Simulation summary

| Crystal | Symmetry | Case | Method | Remark | Result |
|---|---|---|---|---|---|
| Nb2PdSe6 | C2/m | - | r2SCAN+rVV10 | - | C11 42.7 GPa; C12 12.6 GPa; C13 19.7 GPa; C22 147 GPa; C23 26.1 GPa; C33 138 GPa |
| rock-salt HfN | Fm-3m | +1.8% shear strain between [001] and [110] | vdW-DF3-opt2 | - | mean density of states in a window of roughly ±0.2 eV centred on EF 0.304 states/eV per atom; Fermi velocity averaged over the Fermi surface 10.82 10⁵ m/s; strain-induced change in total energy 1.461 meV per atom; shearing stress (τ) 2.242 GPa |
| NiTiC12F6 | P-3 | - | r2SCAN+rVV10 | the magnetic order is undecided | largest atom-resolved magnetic moment 1.67 μB; volume magnetization μ0M 0.11 T; abs(P(EF)) 86 %; magnetic energy difference ΔE = E_other − EFM (lowest-energy other order) 0.0 meV per magnetic atom |
| Cs2DyCl5 | Pnma | - | r2SCAN+rVV10 | 4f levels left out | formation energy relative to the convex hull 0.0 meV per atom; ρ 3.84 g cm⁻³ |